We ran r²SCAN + SOC on electrons in Rb3OBr (Pm-3m) (remark: The undoped crystal's own electrons and holes change the coefficient by 10 μV/K or more up to 10¹⁸ per cm³ at 900 K, and the second set's often at heavier doping and lower temperature too. Those values hang on the gap, and on giving electrons and holes the same relaxation time. r2SCAN usually makes a gap too narrow. HSE06 gives these bands a gap of 1.61 eV) and found that its maximum power factor per unit relaxation time (PF/τ) at room temperature is 2.5 ×10¹⁰ W/(m K² s), its maximum power factor per unit relaxation time (PF/τ) at 600 K is 6.9 ×10¹⁰ W/(m K² s) and its maximum power factor per unit relaxation time (PF/τ) at 900 K is 13 ×10¹⁰ W/(m K² s).
We ran HSE06 + SOC on electrons in RuAsP (Pmn21) and found that its maximum power factor per unit relaxation time (PF/τ) at room temperature is 8.1 ×10¹⁰ W/(m K² s), its maximum power factor per unit relaxation time (PF/τ) at 600 K is 22 ×10¹⁰ W/(m K² s) and its maximum power factor per unit relaxation time (PF/τ) at 900 K is 47 ×10¹⁰ W/(m K² s).
When electron carriers in Ag₂HgGeSe₃S (Cm) is calculated with HSE06 + SOC, the maximum PF/τ at 900 K with a Seebeck coefficient of at least 100 μV/K in magnitude is 7.2 ×10¹⁰ W/(m K² s).
When p-type conduction in BaCu₃InS₄ (Ama2) is calculated with r²SCAN + SOC (remark: The undoped crystal's own electrons and holes change the coefficient by 10 μV/K or more up to 10¹⁸ per cm³ at 900 K, and the second set's often at heavier doping and lower temperature too. Those values hang on the gap, and on giving electrons and holes the same relaxation time. r2SCAN usually makes a gap too narrow. HSE06 gives these bands a gap of 2.03 eV), the maximum power factor per unit relaxation time (PF/τ) at room temperature is 13 ×10¹⁰ W/(m K² s), the maximum power factor per unit relaxation time (PF/τ) at 600 K is 24 ×10¹⁰ W/(m K² s) and the maximum power factor per unit relaxation time (PF/τ) at 900 K is 27 ×10¹⁰ W/(m K² s).